DFT results

Zn0.75Mg0.25SiN2 (Pna2_1), chemically disordered alloy
functional: HSE06
theoretical band gap: 4.97 eV

Y3CuSnS7 (P63)
functional: r2SCAN
largest longitudinal e: 0.86 C/m²
largest longitudinal d: 17.9 pC/N
largest shear d: 19.5 pC/N
size of hydrostatic d: 6.1 pC/N
largest longitudinal g: 122 mV m/N
largest thickness coupling k2: 6.7 %

Cl2Cu3O6Se2 (C2/m)
functional: r2SCAN+rVV10
energy above hull: 1 meV/atom
cohesive energy: 3.71 eV/atom
density: 4.39 g/cm³

Tl3Sr2US6 (C2/m)
functional: r2SCAN+rVV10 shifted to the HSE06 gap
refractive index at long wavelengths: 2.45
electronic permittivity: 6.03
refractive index at 589 nm: 2.63
birefringence at long wavelengths: 0.109
birefringence at 589 nm: 0.140
onset of direct absorption at 1 per μm: 2.89 eV

Be2Re (P6_3/mmc)
functional: r2SCAN
bulk modulus: 255 GPa

Cu2HgGeS4(001)/Ga2AsP(001) [zincblende (100)] heterojunction
functional: r2SCAN+rVV10 with HSE06 band edges
valence offset (film less substrate): -1.18 eV
conduction offset (film less substrate): -1.86 eV

As3Mg2Sr2 (C2/m)
functional: r2SCAN+rVV10 shifted to the HSE06 gap
refractive index at 589 nm (at 23° from a): 3.12
refractive index at 589 nm (along b): 3.23
refractive index at 589 nm (at 59° from c): 3.65

Ge3Ta5 (I4/mcm)
functional: r2SCAN
mean energy of a set of vacancies: 1.68 eV